Simulation summary

We ran r2SCAN meta-GGA on Bi₃ZnZr₅ [P6₃/mcm] and found that its Zr 4d PDOS at EF (states/eV/Zr atom) is 0.65, its Zn 3d PDOS at EF (states/eV/Zn atom) is 0.015, its Bi 6s PDOS at EF (states/eV/Bi atom) is 0.016 and its Bi 6p PDOS at EF (states/eV/Bi atom) is 0.070.

We ran r2SCAN meta-GGA on GaAuZr₄N₂ [P6̄m2] and found that its Zr 4d PDOS at EF (states/eV/Zr atom) is 0.60, its Au 5d PDOS at EF (states/eV/Au atom) is 0.11, its Ga 4s PDOS at EF (states/eV/Ga atom) is 0.010, its Ga 4p PDOS at EF (states/eV/Ga atom) is 0.16 and its N 2p PDOS at EF (states/eV/N atom) is 0.077.

We ran r2SCAN meta-GGA on Nb6Mn5Ru [Immm] and found that its Nb 4d PDOS at EF (states/eV/Nb atom) is 0.25, its Mn 3d PDOS at EF (states/eV/Mn atom) is 0.32 and its Ru 4d PDOS at EF (states/eV/Ru atom) is 0.23.

We ran r2SCAN meta-GGA on Al₄GaAg [P2/c] and found that its Ag 4d PDOS at EF (states/eV/Ag atom) is 0.072, its Ga 4s PDOS at EF (states/eV/Ga atom) is 0.13, its Ga 4p PDOS at EF (states/eV/Ga atom) is 0.22 and its Al 3p PDOS at EF (states/eV/Al atom) is 0.25.

We ran r2SCAN meta-GGA on Ir₄MgLa [F4̄3m] and found that its La 5d PDOS at EF (states/eV/La atom) is 0.55, its La 4f PDOS at EF (states/eV/La atom) is 0.076 and its Ir 5d PDOS at EF (states/eV/Ir atom) is 1.43.

We ran r2SCAN meta-GGA on TiSi (titanium monosilicide) [Cmcm] and found that its Ti 3d PDOS at EF (states/eV/Ti atom) is 0.53 and its Si 3p PDOS at EF (states/eV/Si atom) is 0.047.

We ran r2SCAN+rVV10 on La₄SiPTe₂ [P2/m] and found that its La 5d PDOS at EF (states/eV/La atom) is 0.48, its La 4f PDOS at EF (states/eV/La atom) is 0.057, its Si 3p PDOS at EF (states/eV/Si atom) is 0.12, its P 3p PDOS at EF (states/eV/P atom) is 0.044, its Te 5s PDOS at EF (states/eV/Te atom) is 0.001 and its Te 5p PDOS at EF (states/eV/Te atom) is 0.060.

We ran r2SCAN meta-GGA on AlLa₃ [Pmmn] and found that its La 5d PDOS at EF (states/eV/La atom) is 1.05, its La 4f PDOS at EF (states/eV/La atom) is 0.13 and its Al 3p PDOS at EF (states/eV/Al atom) is 0.30.